Computed values

At the DFT-PBEsol level, InGaAl2P4 in Cm shows a unit cell volume of 344.0 Å³ and a number of formula units Z of 2.